Simulation summary

cubic Cd₂Bi₂O₇ (Fd3̄m) by MACE-MPA-0 (machine-learned potential) => unit cell volume 1279 Å³, number of formula units Z 8
pyrite-type OsSe₂ by MS2 => cell volume V (Z = 4) 209.0 Å³
monoclinic BaLaNiSbO₆ (Cm) by PET-OMat-S (machine-learned potential) => unit cell volume (20 atoms) 270.5 Å³, volume per atom 13.52 Å³
trigonal SnBi₂Sb₂Te₇ (P3̄m1) by PBE+D3(BJ) => unit cell volume (12 atoms) 387.1 Å³
rhombohedral Ca₂Au₃Ga (R3̄m) by r2SCAN+rVV10 => unit cell volume (hexagonal axes, 18 atoms) 365.7 Å³, volume per atom 20.32 Å³
γ-Si3N4 (Fd-3m) by PET-MAD-S 1.6 (machine-learned potential) => unit cell volume 461.4 Å³, number of formula units Z 8
monoclinic Os₃Sb₂S₄ (P2₁/c) by r2SCAN+rVV10 => cell volume V 322.2 Å³, number of formula units Z 2
trigonal FeCoSi (P3̄m1) by DFT (PBE) => unit cell volume 65.76 Å³, number of atoms in the cell 6
ZnNbF6 (P21/c) by DFT (r2SCAN) => conventional cell volume 357.4 Å³, number of formula units Z 4
tetragonal Ag₄AuSnBi₂ (P4̄m2) by DFT (r2SCAN) => unit cell volume (Z = 1) 173.9 Å³
rhombohedral CdZnSeTe (R3m) by PET-OMAD-S (machine-learned potential) => unit cell volume (hexagonal axes, 12 atoms) 336.4 Å³, volume per atom 28.04 Å³
trigonal HgBi₂ (P3̄m1) by DFT (PBEsol) => volume of the unit cell 92.92 Å³, number of formula units Z 1
NiIn4C2 (C2/m) by DFT (r2SCAN) => unit-cell volume (140 atoms) 2706 Å³
monoclinic Mg₄SnGeO₄Se₄ (Cm) by DFT (LDA) => conventional cell volume 560.9 Å³, number of atoms in the cell 28, volume per atom 20.03 Å³
tetragonal SrNiSn₃ (I4mm) by MACE-MPA-0 (machine-learned potential) => conventional cell volume 252.9 Å³, number of formula units Z 2
rhombohedral V₂S₃ (R3̄c) by DFT (r2SCAN) => cell volume (hexagonal axes, 30 atoms) 466.6 Å³